VRbCl₃ (space group P6₃/mmc); r2SCAN+U+rVV10; field gradient Vzz (Rb) 1.60 ×10²¹ V/m²; field gradient's asymmetry (Rb) 0.00; quadrupole coupling size (Rb) 5.17 MHz; highest NQR line (Rb) 2.59 MHz; field gradient Vzz (V) -0.28 ×10²¹ V/m²; field gradient's asymmetry (V) 0.01
TaTiCa₂N₄ (space group P2/m); r2SCAN; field gradient Vzz (Ti) 0.71 ×10²¹ V/m²; field gradient's asymmetry (Ti) 0.46; quadrupole coupling size (Ti) 4.27 MHz; highest NQR line (Ti) 0.895 MHz; field gradient Vzz (Ta) -5.62 ×10²¹ V/m²; field gradient's asymmetry (Ta) 0.11